First-principles data

[WC] LaTlS2 (lanthanum thallium sulfide) [R-3m, no. 166], at the lattice parameters of LaTlSe2: mean electron mass = 1.28 m_e
[r2SCAN+rVV10] C7H5I2O2Re [C2/m, no. 12]: mean electron mass = 3.30 m_e